Computed values

Task: estimate the r²SCAN+rVV10 with independent particles and HSE06's gap result for NaLiSi₂C₄ (P3m1, no. 156).
Answer: electronic permittivity by independent particles 5.18, spread of the onset of absorption between polarisations 1.49 eV, limiting solar efficiency of a film 500 nm thick 17.6 % and absorption coefficient at 589 nm 0.00 per μm

Q: What does HSE06 give for Tl3(HSeO3)(SeO4)·2H2O (P1)?
A: The calculated band gap is 4.40 eV.

Task: estimate the r²SCAN+rVV10 result for TlAgTe (Pnma, no. 62).
Answer: density 8.79 g/cm³, energy above competing phases -15 meV/atom and cohesive energy 2.92 eV/atom

Task: estimate the TPSS result for NiGa2S4 (C2/m) (+1% uniaxial strain along [010]).
Answer: largest spin moment on one atom 1.231 μB